Calculated properties

Within r2SCAN+SOC, hexagonal B2Pt3Y (P6/mmm, No. 191) is found to have a cell volume V (6 atoms) of 84.24 Å³ and a volume per atom of 14.04 Å³.

SrRuP (P4/nmm) was studied in r2SCAN+rVV10, where its cell volume V (6 atoms) equals 144.2 Å³.

Within SCAN, orthorhombic potassium trihydrogen selenite (Pbcn, No. 60) is found to have a cell volume V of 624.0 Å³ and a number of formula units Z of 4.

Within BEEF-vdW, orthorhombic CrVW (Fmm2, No. 42) is found to have a cell volume V of 164.3 Å³, a number of formula units Z of 4 and a volume per atom of 13.69 Å³.

AlIn5P2As3Sb (P1) was studied in PET-MAD-S 1.6 (machine-learned potential), where its cell volume V equals 329.8 Å³ and its number of atoms in the cell equals 12.

monoclinic BaCr2FeO8 (C2/m, No. 12) was studied in r2SCAN+U, where its cell volume V (24 atoms) equals 364.6 Å³.

Within r2SCAN, tetragonal Ba2BeN2 (I4/mmm, No. 139) is found to have a cell volume V of 204.2 Å³ and a number of atoms in the cell of 10.

orthorhombic AgO7Se2Ta (Cmcm, No. 63) was studied in r2SCAN+D3(BJ), where its cell volume V equals 606.8 Å³ and its number of formula units Z equals 4.

pyrochlore-type indium pyrosilicate was studied in MACE-MPA-0+D3(BJ) (machine-learned potential), where its cell volume V (Z = 8) equals 853.5 Å³.

Within HSE12, PtCu3 (Pm-3m) is found to have a cell volume V of 51.22 Å³ and a number of formula units Z of 1.

Within r2SCAN+D3(BJ), MgCdSSe (Pmn21) is found to have a cell volume V of 201.8 Å³ and a number of formula units Z of 2.

Ca2LaH7 (I4/mmm) was studied in r2SCANh, where its cell volume V (20 atoms) equals 242.6 Å³ and its volume per atom equals 12.13 Å³.

Within HSE06, Sn3GeSi2 (I-4m2) is found to have a cell volume V (Z = 2) of 331.1 Å³ and a volume per atom of 27.59 Å³.

monoclinic Ga2NP (Cm, No. 8) was studied in PBEsol, where its cell volume V (Z = 4) equals 246.1 Å³ and its volume per atom equals 15.38 Å³.

Within r2SCAN, orthorhombic Cu2K3O4 (Cmcm, No. 63) is found to have a cell volume V (Z = 4) of 591.5 Å³.

Within HSE06, orthorhombic BaCa2Ge2Sr (Pmn2_1, No. 31) is found to have a cell volume V of 388.0 Å³ and a number of formula units Z of 2.

Within PET-MAD-S 1.6 (machine-learned potential), trigonal CdMgSe2 (P3m1, No. 156) is found to have a cell volume V of 110.2 Å³ and a number of atoms in the cell of 4.

tetragonal CaP2Pd4Si2Y (P4mm, No. 99) was studied in PBEsol, where its cell volume V equals 164.0 Å³ and its number of atoms in the cell equals 10.

cubic tellurium (Pm-3m, No. 221) was studied in LDA, where its cell volume V equals 30.41 Å³ and its number of atoms in the cell equals 1.

Sc2TiN3 (P-3m1) was studied in PBEsol, where its cell volume V (Z = 1) equals 62.68 Å³.

rhombohedral B2CaHfO6 (R-3c, No. 167) was studied in PBE, where its cell volume V (hexagonal axes) equals 699.6 Å³ and its number of atoms in the cell equals 60.

Within rev-vdW-DF2, tetragonal CHf4N2 (I4/mmm, No. 139) is found to have a cell volume V of 187.5 Å³, a number of atoms in the cell of 14 and a volume per atom of 13.39 Å³.

Within r2SCAN, cubic PbHfO3 (Pm-3m) is found to have a cell volume V (5 atoms) of 70.55 Å³.

PdSiSe (P213) was studied in r2SCAN+rVV10, where its cell volume V (12 atoms) equals 211.8 Å³ and its volume per atom equals 17.65 Å³.

SnCl3F3Si (C2/m) was studied in SevenNet-l3i5+D3(BJ) (machine-learned potential), where its cell volume V (32 atoms) equals 782.1 Å³ and its volume per atom equals 24.44 Å³.

tetragonal AlIn2PSb2 (I-4m2, No. 119) was studied in MACE-MPA-0 (machine-learned potential), where its cell volume V (Z = 2) equals 366.9 Å³ and its volume per atom equals 30.57 Å³.

cubic As3BiIn4 (P-43m, No. 215) was studied in PBEsol, where its cell volume V (Z = 1) equals 243.6 Å³ and its volume per atom equals 30.46 Å³.

orthorhombic In4P3Sb (Amm2, No. 38) was studied in GFN1-xTB (tight binding), where its cell volume V equals 451.5 Å³, its number of formula units Z equals 2 and its volume per atom equals 28.22 Å³.

rhombohedral Cu2GaLa (R-3m, No. 166) was studied in PET-OMat-S (machine-learned potential), where its cell volume V (hexagonal axes, Z = 3) equals 236.0 Å³ and its volume per atom equals 19.67 Å³.

Within SevenNet-0 (machine-learned potential), trigonal Ba3O6Pb2Sr (P-3m1, No. 164) is found to have a cell volume V of 255.7 Å³ and a number of formula units Z of 1.

monoclinic Ge2Sn (C2/m, No. 12) was studied in r2SCAN, where its cell volume V equals 320.3 Å³ and its number of formula units Z equals 4.

orthorhombic dirubidium uranium hexafluoride (Cmcm, No. 63) was studied in r2SCAN, where its cell volume V equals 635.8 Å³ and its number of formula units Z equals 4.